At the DFT-r2SCAN level, Eu3Ga2P4 (space group C2/c) shows a cell volume V (Z = 4) of 847.4 Å³ and a volume per atom of 23.54 Å³. According to DFT-PBE, lutetium arsenate (LuAsO4) (space group Cmcm) has a unit cell volume of 313.4 Å³ and a number of atoms in the cell of 24.